| Formula | Symmetry | Case | Theory | Remark | Acceptor ionization energy (-/0) [eV] | Ec − ε(-/0) [eV] |
|---|---|---|---|---|---|---|
| YF3 | P63/m | interstitial Cu | HSE06 | further charges may be stable | 8.69 | 1.75 |